Simulation summary

NaGe₂ (space group No. 141) was studied in DFT (r2SCAN), where its volume of the conventional unit cell equals 287.9 Å³ and its number of formula units Z equals 4.
Within DFT (r2SCAN), Mo₂SiO₅ (space group No. 12) is found to have a volume of the conventional unit cell (32 atoms) of 383.4 Å³.
Within r2SCAN+D4, TeO2 (space group I-42d) is found to have a volume of the conventional unit cell of 345.4 Å³ and a number of atoms in the cell of 24.
V8Ru (space group I4/mmm) was studied in DFT (r2SCAN), where its volume of the conventional unit cell (18 atoms) equals 237.4 Å³.
SiNI (space group No. 29) was studied in r2SCAN+rVV10, where its volume of the conventional unit cell (Z = 4) equals 252.6 Å³.
Within r2SCAN+U, RbUCl₆ (space group No. 166) is found to have a volume of the conventional unit cell (hexagonal axes) of 774.5 Å³ and a number of formula units Z of 3.
Within DFT (r2SCAN), Hf₂Ni₄ZnIn (space group No. 164) is found to have a volume of the conventional unit cell of 119.1 Å³ and a number of atoms in the cell of 8.
Zr₃CO₄ (space group No. 11) was studied in r2SCAN+rVV10, where its volume of the conventional unit cell (80 atoms) equals 959.2 Å³.